Calculated properties

Ca3PtAl3Sn2 (P-62m)
functional: WC
volume: 22.1 Å³ per atom

Bi2CaSe4 (R-3m, No. 166), T = 300 K
functional: r2SCAN+rVV10
median speed (heat carriers along the best direction): 1.2 km/s
median lifetime (heat carriers along the best direction): 13 ps

TaCoIrPt (Pmmm)
functional: r²SCAN
states at the Fermi level: 0.30 per eV per atom

In4Ni8Ti2ScZr (I4/mmm, No. 139), cell parameters taken from ZrScTi2Ni8Al4
functional: r²SCAN
mean distance to the nearest neighbour: 2.553 Å
mean distance from the In site to its first shell of neighbours: 2.687 Å

wurtzite-derived zinc titanium nitride
functional: r²SCAN
remark: signs depend on the cell's orientation
second-harmonic coefficient (d33): -43.0 pm/V
second-harmonic coefficient (d32): 24.9 pm/V
second-harmonic coefficient (d31): 22.2 pm/V

Co3FeZr2 (R-3m, No. 166)
functional: r²SCAN
shear modulus: 61 GPa
Young's modulus: 161 GPa

amorphous silicon-arsenic-tellurium (9 at.% Si, 43 at.% As and 48 at.% Te)
functional: HSE06
remark: a learned potential made the glass
calculated gap without tail states: 1.474 eV

SrCo2Fe(PO4)3 (Imma)
functional: r2SCAN+U
rms displacement at 298 K (O, a): 0.086 Å
rms displacement at 298 K (O, b): 0.081 Å
rms displacement at 298 K (O, c): 0.082 Å

trigonal Se (10-10) on top of cubic CdS (111)A
functional: r2SCAN+rVV10 with HSE06 band edges
valence offset (film less substrate): 0.26 eV
conduction offset (film less substrate): -0.28 eV

Ta3WP6O24 (R3, No. 146)
functional: r2SCAN+U
remark: without LO-TO splitting
highest zone-center phonon: 1282 cm⁻¹

CoSr2N2 (C2/m, No. 12)
functional: r²SCAN
elastic constant (C46): -2.3 GPa

Ti6Bi7LaO24 (P1, No. 1)
functional: r²SCAN
electron density of states mass: 2.4 m_e
effective density of conduction states at 300 K: 9.3e+19 per cm³
distance to the next conduction band: 0.00 eV
hole mass: 6.4 m_e
hole density of states mass: 5.8 m_e
effective density of valence states at 300 K: 3.5e+20 per cm³

Mg3Pt2Ga3 (Cmcm)
functional: r²SCAN
states at the Fermi level per eV per atom of its element (Pt 5d): 0.20
states at the Fermi level per eV per atom of its element (Ga 4s): 0.069
states at the Fermi level per eV per atom of its element (Ga 4p): 0.54

La5Pd5Cu2 (C2/m)
functional: r²SCAN
states at the Fermi level: 0.61 per eV per atom

NaCs2AsCl6 (Fm-3m, No. 225)
functional: PBEsol
lowest optical phonon at the zone centre (negative if imaginary): 31.41 cm⁻¹

HfNbAl6 (P4/mmm)
functional: r²SCAN
plasma frequency: 2.99 eV
rms Fermi velocity: 5.04 ×10⁵ m/s
resistivity times mean free path: 29.9 ×10⁻¹⁶ Ω m²
lowest plasma frequency: 2.56 eV
highest plasma frequency: 3.18 eV
resistivity times mean free path along best axis: 27.1 ×10⁻¹⁶ Ω m²